ordered Hf0.25Ti0.75In in Pmma by DFT-r2SCAN => field gradient Vzz (Hf) 11.4 ×10²¹ V/m², field gradient's asymmetry (Hf) 0.27, quadrupole coupling size (Hf) 933 MHz, highest NQR line (Hf) 198 MHz
Ca3SbTe in Cmce by r²SCAN+rVV10 => field gradient Vzz (Sb) 7.88 ×10²¹ V/m², field gradient's asymmetry (Sb) 0.09, quadrupole coupling size (Sb) 103 MHz, highest NQR line (Sb) 31.0 MHz, field gradient Vzz (Te) 8.72 ×10²¹ V/m², field gradient's asymmetry (Te) 0.25
YNi2Zn2 in I4/mmm by DFT-r2SCAN => field gradient Vzz (Y) 3.74 ×10²¹ V/m², field gradient's asymmetry (Y) 0.00
BaCuO2Cl in Cmcm by DFT-r2SCAN => field gradient Vzz (Cl) 0.114 ×10²¹ V/m², field gradient's asymmetry (Cl) 0.71, quadrupole coupling size (Cl) 0.226 MHz, highest NQR line (Cl) 0.122 MHz
MnV3S6 in P6322 by DFT-r2SCAN => field gradient Vzz (Mn) -2.30 ×10²¹ V/m², field gradient's asymmetry (Mn) 0.09, quadrupole coupling size (Mn) 18.4 MHz, highest NQR line (Mn) 5.51 MHz, field gradient Vzz (S) -3.32 ×10²¹ V/m², field gradient's asymmetry (S) 0.72
CuCdAlS3 in Cm by DFT-r2SCAN => field gradient Vzz (Cu) 2.25 ×10²¹ V/m², field gradient's asymmetry (Cu) 0.54, quadrupole coupling size (Cu) 12.0 MHz, highest NQR line (Cu) 6.28 MHz, field gradient Vzz (Cd) -4.79 ×10²¹ V/m², field gradient's asymmetry (Cd) 0.15
Ni2Ge in Pnma by DFT-r2SCAN => field gradient Vzz (Ge) 7.58 ×10²¹ V/m², field gradient's asymmetry (Ge) 0.24, quadrupole coupling size (Ge) 35.9 MHz, highest NQR line (Ge) 5.96 MHz
NiPtP in Pmn2_1 by DFT-r2SCAN => field gradient Vzz (Ni) -1.17 ×10²¹ V/m², field gradient's asymmetry (Ni) 0.31, quadrupole coupling size (Ni) 4.60 MHz, highest NQR line (Ni) 2.34 MHz, field gradient Vzz (P) -1.51 ×10²¹ V/m², field gradient's asymmetry (P) 0.03
Rb2Pa2S5 in Cmce by r²SCAN+rVV10 => field gradient Vzz (Rb) -4.94 ×10²¹ V/m², field gradient's asymmetry (Rb) 0.62, quadrupole coupling size (Rb) 16.0 MHz, highest NQR line (Rb) 8.48 MHz
orthorhombic Y(CO3)(OH) by DFT-r2SCAN => field gradient Vzz (Y) -11.1 ×10²¹ V/m², field gradient's asymmetry (Y) 0.20, field gradient Vzz (H) 4.10 ×10²¹ V/m², field gradient's asymmetry (H) 0.03, quadrupole coupling size (H) 0.284 MHz, highest NQR line (H) 0.215 MHz
Ca3GaN3 in Cmcm by DFT-r2SCAN => field gradient Vzz (Ga) 19.0 ×10²¹ V/m², field gradient's asymmetry (Ga) 0.51, quadrupole coupling size (Ga) 78.4 MHz, highest NQR line (Ga) 40.8 MHz
Rh2IrZn in Cm by DFT-r2SCAN => field gradient Vzz (Zn) 3.07 ×10²¹ V/m², field gradient's asymmetry (Zn) 0.12, quadrupole coupling size (Zn) 9.05 MHz, highest NQR line (Zn) 2.71 MHz
Ca4Ag2Zn in R-3m by DFT-r2SCAN => field gradient Vzz (Ag) 1.38 ×10²¹ V/m², field gradient's asymmetry (Ag) 0.00, field gradient Vzz (Zn) 1.40 ×10²¹ V/m², field gradient's asymmetry (Zn) 0.00, quadrupole coupling size (Zn) 4.12 MHz, highest NQR line (Zn) 1.24 MHz
SrMo2Si2C in P4/mmm by DFT-r2SCAN => field gradient Vzz (Sr) -5.94 ×10²¹ V/m², field gradient's asymmetry (Sr) 0.00, quadrupole coupling size (Sr) 43.8 MHz, highest NQR line (Sr) 7.31 MHz, field gradient Vzz (Mo) 17.3 ×10²¹ V/m², field gradient's asymmetry (Mo) 0.45
Ac2MgIrO6 in P2_1/c by DFT-r2SCAN => field gradient Vzz (Mg) 0.47 ×10²¹ V/m², field gradient's asymmetry (Mg) 0.74, quadrupole coupling size (Mg) 2.28 MHz, highest NQR line (Mg) 0.629 MHz, field gradient Vzz (Ac) -13.6 ×10²¹ V/m², field gradient's asymmetry (Ac) 0.44
Gd3MnGaS7 in P6_3 by DFT-r2SCAN => field gradient Vzz (Gd) -10.9 ×10²¹ V/m², field gradient's asymmetry (Gd) 0.35, quadrupole coupling size (Gd) 335 MHz, highest NQR line (Gd) 171 MHz, field gradient Vzz (Mn) -0.21 ×10²¹ V/m², field gradient's asymmetry (Mn) 0.03
MnMoS4 in P-6m2 by r²SCAN+rVV10 => field gradient Vzz (Mn) 2.39 ×10²¹ V/m², field gradient's asymmetry (Mn) 0.54, quadrupole coupling size (Mn) 19.1 MHz, highest NQR line (Mn) 5.45 MHz, field gradient Vzz (Mo) -7.88 ×10²¹ V/m², field gradient's asymmetry (Mo) 0.07
MnIr4CuGa2 in P4/mmm by DFT-r2SCAN => field gradient Vzz (Mn) 0.12 ×10²¹ V/m², quadrupole coupling size (Mn) 0.920 MHz, highest NQR line (Mn) 0.270 MHz, field gradient Vzz (Cu) 0.18 ×10²¹ V/m², field gradient's asymmetry (Cu) 0.49
PdTe4 in Pmna by r²SCAN+rVV10 => field gradient Vzz (Pd) -1.91 ×10²¹ V/m², field gradient's asymmetry (Pd) 0.06, quadrupole coupling size (Pd) 30.5 MHz, highest NQR line (Pd) 9.15 MHz
BaPdGe2 in Pmmn by DFT-r2SCAN => field gradient Vzz (Ba) -4.31 ×10²¹ V/m², field gradient's asymmetry (Ba) 0.69, quadrupole coupling size (Ba) 24.6 MHz, highest NQR line (Ba) 13.3 MHz, field gradient Vzz (Pd) 3.69 ×10²¹ V/m², field gradient's asymmetry (Pd) 0.36
TlCoMnSe3 in P2_1/m by DFT-r2SCAN => field gradient Vzz (Tl) -4.90 ×10²¹ V/m², field gradient's asymmetry (Tl) 0.48, field gradient Vzz (Co) 3.62 ×10²¹ V/m², field gradient's asymmetry (Co) 0.69, quadrupole coupling size (Co) 36.7 MHz, highest NQR line (Co) 7.47 MHz
Zr2FeNiIr2Al2 in P-4m2 by DFT-r2SCAN => field gradient Vzz (Zr) 0.68 ×10²¹ V/m², field gradient's asymmetry (Zr) 0.70, quadrupole coupling size (Zr) 2.88 MHz, highest NQR line (Zr) 0.802 MHz, field gradient Vzz (Fe) 0.22 ×10²¹ V/m², field gradient's asymmetry (Fe) 0.00
TlBaNbS4 in Pnma by r²SCAN+rVV10 => field gradient Vzz (Nb) -1.37 ×10²¹ V/m², field gradient's asymmetry (Nb) 0.17, quadrupole coupling size (Nb) 10.6 MHz, highest NQR line (Nb) 1.76 MHz
Ca8InAl2 in Immm by DFT-r2SCAN => field gradient Vzz (In) 3.60 ×10²¹ V/m², field gradient's asymmetry (In) 0.59, quadrupole coupling size (In) 67.3 MHz, highest NQR line (In) 10.9 MHz, field gradient Vzz (Al) 1.02 ×10²¹ V/m², field gradient's asymmetry (Al) 0.99
Ta3Mn8Si in P3m1 by DFT-r2SCAN => field gradient Vzz (Si) -1.77 ×10²¹ V/m², field gradient's asymmetry (Si) 0.75
Fr2ScTe3 in Cmcm by r²SCAN+rVV10 => field gradient Vzz (Fr) 8.55 ×10²¹ V/m², field gradient's asymmetry (Fr) 0.42, field gradient Vzz (Sc) 1.71 ×10²¹ V/m², field gradient's asymmetry (Sc) 0.14, quadrupole coupling size (Sc) 9.11 MHz, highest NQR line (Sc) 1.95 MHz
CuBSe2 in C2/m by DFT-r2SCAN => field gradient Vzz (Cu) 2.90 ×10²¹ V/m², field gradient's asymmetry (Cu) 0.38, quadrupole coupling size (Cu) 15.4 MHz, highest NQR line (Cu) 7.90 MHz, field gradient Vzz (B) -2.16 ×10²¹ V/m², field gradient's asymmetry (B) 0.09
Tl3BiPo in P21/m by r²SCAN+rVV10 => field gradient Vzz (Bi) -55.5 ×10²¹ V/m², field gradient's asymmetry (Bi) 0.27, quadrupole coupling size (Bi) 566 MHz, highest NQR line (Bi) 93.8 MHz, field gradient Vzz (Po) 15.3 ×10²¹ V/m², field gradient's asymmetry (Po) 0.57
Li2ScInCl6 in R-3 by r²SCAN+rVV10 => field gradient Vzz (Cl) 4.29 ×10²¹ V/m², field gradient's asymmetry (Cl) 0.28, quadrupole coupling size (Cl) 8.47 MHz, highest NQR line (Cl) 4.29 MHz
K6Cl5F in C2/m by r²SCAN+rVV10 => field gradient Vzz (F) 0.057 ×10²¹ V/m², field gradient's asymmetry (F) 0.51
CaY2F8 in Cm by DFT-r2SCAN => field gradient Vzz (Ca) 2.42 ×10²¹ V/m², field gradient's asymmetry (Ca) 0.41, quadrupole coupling size (Ca) 2.39 MHz, highest NQR line (Ca) 0.503 MHz, field gradient Vzz (Y) 7.25 ×10²¹ V/m², field gradient's asymmetry (Y) 0.17
CoRuRh2Ir4 in P2/m by DFT-r2SCAN => field gradient Vzz (Co) -0.76 ×10²¹ V/m², quadrupole coupling size (Co) 7.68 MHz, highest NQR line (Co) 1.65 MHz, field gradient's asymmetry (Ru) 0.66